ZnMnSSe (R3m, No. 160)
functional: PET-OMat-S (machine-learned potential)
remark: not the ground state
unit cell volume (hexagonal axes, Z = 3): 220.7 Å³
volume per atom: 18.39 Å³

thortveitite-type In2Si2O7
functional: PET-MAD-S 1.6 (machine-learned potential)
unit cell volume (Z = 2): 263.7 Å³
volume per atom: 11.98 Å³

Au3AsSe4 (I-42m, No. 121)
functional: MACE-MPA-0 (machine-learned potential)
unit cell volume (Z = 2): 426.0 Å³
volume per atom: 26.62 Å³

Ta2VO6 (P42/mnm, No. 136)
functional: PBE0
unit cell volume (Z = 2): 208.4 Å³